Q: What does r2SCAN meta-GGA give for BaFe3CuAs3 (space group Pccm)?
A: The net magnetization is 0.00 μ_B/atom.

Task: estimate the GW (G₀W₀@r2SCAN) result for H2NiSeO5 (space group C2/c).
Answer: computed widest gap in the density of states around EF 5.129 eV and computed energy gap between occupied and unoccupied states 5.129 eV

Task: estimate the HSE06 hybrid DFT result for Mo4Rh3Pt (space group Cmm2).
Answer: atomic volume 14.4 Å³/atom

Q: What does HSE06 hybrid DFT give for N_i-N_i in wurtzite AlN?
A: The complex binding energy for EF at the VBM (positive if bound) is 0.68 eV, the complex binding energy for EF at midgap (positive if bound) is 1.45 eV and the complex binding energy for neutral pair from neutral constituents (positive if bound) is 1.62 eV.

Q: What does r2SCAN meta-GGA give for Pd4Au3In (space group I4/mmm)?
A: The principal component of the electric field gradient at the palladium site is -3.42 ×10²¹ V/m², the EFG asymmetry parameter η at the Pd site is 0.20, the unsigned quadrupole coupling constant (QCC) of Pd is 54.6 MHz, the highest NQR transition frequency for Pd is 16.3 MHz, the principal component of the electric field gradient at the indium site is -3.47 ×10²¹ V/m² and the EFG asymmetry parameter η at the In site is 0.00.

Experimentally, CdCrO4 (Cmcm) has a density of 4.5 g/cm³ (orthorhombic, 298 K).
Q: What does r2SCAN meta-GGA give for CdCrO4 (space group Cmcm)?
A: The shear modulus G is 26.8 GPa, the Young's modulus is 69.8 GPa, the Poisson ratio (ν) is 0.30, the density is 4.41 g/cm^3, the bulk modulus is 52.5 GPa and the universal elastic anisotropy (AU) is 0.67.

Q: What does r2SCAN+rVV10 give for Rb3TlO2 (space group Pmmn)?
A: The ∂Eg/∂p is -25.6 meV/GPa, the computed band-gap deformation potential dE_g/d ln V is 0.45 eV, the computed direct band gap deformation potential ∂Eg,dir/∂ln V is 1.04 eV and the bulk modulus is 17.7 GPa.

Q: What does r2SCAN+rVV10 give for C2H2ClN3 (space group Pca21)?
A: The H–N nearest-neighbor distance is 1.04 angstrom, the C–H nearest-neighbor distance is 1.08 angstrom, the C–N nearest-neighbor distance is 1.32 angstrom and the C–Cl nearest-neighbor distance is 1.70 angstrom.

Q: What does r2SCAN meta-GGA give for the (110) surface of PrFe4B4 (space group P42/n)?
A: The electron work function is 2.47 eV.

Task: estimate the LAK result for TiOBr (space group Pmmn).
Answer: formation energy from the elements -2.42 eV per atom

Task: estimate the HSE06 hybrid DFT result for GeSi2N4 (space group Cc).
Answer: computed band gap Eg 5.38 eV

Task: estimate the r2SCAN+U result for Mg14ZnCoO16 (space group Pmmm).
Answer: distance to the convex hull 6 meV/atom and density 4.00 g/cm^3

Q: What does r2SCAN+U give for Ga2V4O9 (space group C2/c)?
A: The isochoric specific heat capacity (298 K) is 0.574 J/g·K.

Q: What does HISS give for TaPd3(001) surface (space group P21/m) (9.0 Å slab)?
A: The computed band gap Eg is 0.00 eV.

Task: estimate the r2SCAN meta-GGA result for TiIr6Zn5 (space group Cmmm).
Answer: atomic volume 13.7 Å³/atom

Q: What does r2SCAN meta-GGA give for the point defect Te_Cl (site 2 of 3) in Cs5Nb2S4Cl9 (space group Immm) (1 of 18 replaced)?
A: The total spin moment ms of the cell is 1 Bohr magnetons and the maximum site-projected spin moment is 0.354 Bohr magnetons.